Task: estimate the r2SCAN + spin-orbit coupling result for tetragonal Pt2NiAl [#123].
Answer: Ni orbital moment for magnetization along the c axis 0.014 μB and mL(Pt) with spins along the a direction 0.030 μB

Task: estimate the r2SCAN + spin-orbit coupling result for ScMgRu4Ga2 [P4/mmm].
Answer: Sc orbital moment for magnetization along the c axis -0.001 μB and mL(Sc) with spins along the a direction -0.003 μB

Task: estimate the r2SCAN + spin-orbit coupling result for tetragonal WMnRh2 [#123].
Answer: Rh orbital moment for magnetization along the c axis -0.013 μB and mL(Rh) with spins along the a direction -0.006 μB

Q: What does r2SCAN + spin-orbit coupling give for tetragonal ZrMnAs2 [#129]?
A: The Zr orbital moment for magnetization along the c axis is -0.001 μB.

Task: estimate the r2SCAN + spin-orbit coupling result for orthorhombic V2MoZn [#65].
Answer: orbital magnetic moment of vanadium with spins along the b axis -0.032 μB and mL(V) with spins along the a direction -0.028 μB

Task: estimate the r2SCAN + spin-orbit coupling result for monoclinic CoMn2Te4 [#12].
Answer: Co orbital magnetic moment (spin quantization axis along [1 0 0.90]) 0.067 μB and Co orbital magnetic moment (spin quantization axis along [0.03 0 1]) 0.058 μB

Task: estimate the r2SCAN + spin-orbit coupling result for tetragonal TiFeNi2 [#123].
Answer: Ti orbital moment for magnetization along the c axis -0.011 μB and mL(Ti) with spins along the a direction -0.008 μB

Task: estimate the r2SCAN + spin-orbit coupling result for monoclinic Sc2Mn3Co [#12].
Answer: orbital magnetic moment of scandium with spins along the b axis -0.002 μB